Computed values

Ba2FeSnO6 in P4/mmm, #123
functional: PBEsol
remark: other calculations of this phase find no net moment
total magnetization per formula unit: 3.57 μB

NbVO4 in F222
functional: LDA
remark: another spin order may be lower
net magnetic moment: 1.76 μB/formula unit